Calculated properties

FeIr3 [P4/mmm], +1.5% biaxial strain in the (001) plane
functional: PBEsol+DMFT
maximum long-time d-shell magnetic moment in the paramagnetic phase: 0.933 Bohr magnetons
largest instantaneous d-shell moment m_inst: 2.090 Bohr magnetons
mass enhancement factor: 1.475

Na2Pb3Te4 [C2/m, No. 12]
functional: r2SCAN+rVV10 shifted to the HSE06 gap
calculated E_onset − Eg: 0.26 eV
lowest photon energy with direct absorption coefficient α_dir ≥ 10 μm⁻¹: 2.38 eV
direct contribution to the absorption coefficient at 589 nm: 3.2 per μm
ideal PCE at 0.5 μm absorber thickness (direct transitions only): 20.2 %

Rh2Pt [P-3m1, No. 164], (0001) surface, 13.2 Å thin film
functional: r2SCAN
density of electronic states g(E) within roughly 0.2 eV on either side of the Fermi level: 1.668 states/eV per atom

SrHoNiH5 [P21/m, No. 11]
functional: r2SCAN
remark: 4f moments left out
net spin moment: 0.00 μB/atom

Ba2Ni(BO3)2 [R-3m]
functional: r2SCAN+U
separation of the two highest valence bands in the VBM spin channel: 0.01 eV

Hf3BN2 [P-3m1, No. 164]
functional: r2SCAN
net spin moment: 0.00 μB/atom

Ba2Mg3Cd [P63/mmc]
functional: r2SCAN
modulus of the magnesium nuclear quadrupole coupling e²Qq/h: 0.288 MHz
max. NQR freq. (Mg): 0.083 MHz
main component Vzz of the EFG tensor at Cd: -1.99 ×10²¹ V/m²
asymmetry parameter of the electric field gradient at Cd: 0.00

ScMgPdGa [F-43m, No. 216]
functional: r2SCAN
unscreened free-carrier plasma energy ħω_p: 5.79 eV
lowest plasmon excitation energy: 12.78 eV
LSPR quality factor −ε′/ε″ (λ = 633 nm): 0.62
solar absorptance αs (opaque): 38 %
visible transmittance T_vis at a film thickness of 10 nm: 51 %
average interband ε₂ between 800 and 2500 nm: 31

cubic boron phosphide
functional: r2SCAN
1/α at 30.4 nm (TDDFT): 80.7 nm
1/α at 58.4 nm (TDDFT): 12.9 nm
reflectance at a wavelength of 30.4 nm from time-dependent density functional theory: 0.61 %
reflectance at a wavelength of 58.4 nm from time-dependent density functional theory: 28.2 %

Sc3Zn2In [P4/mmm, No. 123]
functional: PBEsol
remark: without LO-TO splitting
top zone-centre optical mode: 220 1/cm

CuNi5S4 [C2, No. 5]
functional: PBEsol
net spin moment: 0.00 μB/atom

Sc3TiO6 [P-1, No. 2]
functional: r2SCAN+U
3d-projected electron count per Sc site in the occupied bands: 1.2
occupied Sc 3d band centre relative to the VBM: -5.51 eV
3d-projected electron count per Ti site in the occupied bands: 2.1
occupied Ti 3d band centre relative to the VBM: -3.72 eV
2p-projected electron count per O site in the occupied bands: 5.0
occupied O 2p band centre relative to the VBM: -5.09 eV

sodium tetrathiotantalate (Na3TaS4) [I-42m, No. 121]
functional: MACE-MPA-0 (machine-learned potential)
formation energy: -1.14 eV per atom

Ba2SiP2 [P21/c, No. 14]
functional: r2SCAN+rVV10
formation energy: -1.12 eV per atom

Bi2CuPaS6 [R3, No. 146]
functional: r2SCAN+rVV10
energy offset between the first and second valence bands: 0.00 eV

C-type yttrium(III) oxide, H_i-Ge_Y associate
functional: HSE06
remark: some electrons of Ge_Y–H_i(-4) may be the host's own; shallow levels aren't counted
lowest charge at which the defect is stable: -4 e